With r²SCAN, we obtain for BiPt2Hf2KSb2 (P3m1) (remark: with spin-orbit coupling) a signed distance to the hull of all other phases (positive above) of 55 meV/atom.
With r²SCAN, we obtain for Ti3ZnBi2Sr2O12 (Cm) a signed distance to the hull of all other phases (positive above) of 37 meV/atom.
Calculations on ZnGe2Sb2 (C2/m) with r2SCAN+rVV10 yield a signed distance to the hull of all other phases (positive above) of 57 meV/atom and a D(EF) of 0.05 per eV per atom.
With r2SCAN+rVV10, we obtain for Bi2Li2TeSe3 (R-3m) (remark: with spin-orbit coupling) a signed distance to the hull of all other phases (positive above) of 44 meV/atom.
Calculations on Zr4BaN6 (C2/c) with r²SCAN yield a signed distance to the hull of all other phases (positive above) of -39 meV/atom.
With r2SCANh, we obtain for GaCd16Bi7Sb8O48 (R3) (remark: with spin-orbit coupling) a signed distance to the hull of all other phases (positive above) of 57 meV/atom.
Calculations on HfTe (P4/nmm) with r2SCAN+rVV10 yield a signed distance to the hull of all other phases (positive above) of 12 meV/atom and a D(EF) of 0.56 per eV per atom.
With HSE06, we obtain for Ba3Nb2Re2O12 (Pn-3m) (remark: with spin-orbit coupling) a signed distance to the hull of all other phases (positive above) of 51 meV/atom.
Calculations on VSn2O5 (P21/c) with r2SCAN+U+rVV10 yield a signed distance to the hull of all other phases (positive above) of 24 meV/atom.
Calculations on AuZn2TlO4 (R-3m) with r²SCAN (remark: with spin-orbit coupling) yield a signed distance to the hull of all other phases (positive above) of 36 meV/atom.
With r²SCAN, we obtain for ReTc3O (P-3m1) a signed distance to the hull of all other phases (positive above) of 16 meV/atom and a D(EF) of 0.56 per eV per atom.
Calculations on ZrCu2Zn3 (P6/mmm) with r²SCAN yield a signed distance to the hull of all other phases (positive above) of 2 meV/atom and a D(EF) of 0.31 per eV per atom.